First-principles data

KCuIF (space group P3m1, No. 156) by r2SCAN+rVV10 -> hull distance 73 meV atom⁻¹, cohesive energy per atom 3.38 eV/atom, density 4.33 g/cm3, formation energy with SOC -1.526 eV/atom
SrLaVO4 (space group Cmmm) by DFT-HSE06 (remark: doubtful: it includes the strain energy of another functional's geometry) -> formation energy from the elements -3.12 eV/atom
Be2SbN3 (space group Cmc21) by PET-OMAD-S (machine-learned potential) -> incompressibility 170 GPa
ZrSn₂ intermetallic (space group Fddd, No. 70) by DFT-r2SCAN -> nearest-neighbour Zr–Sn distance 2.97 Å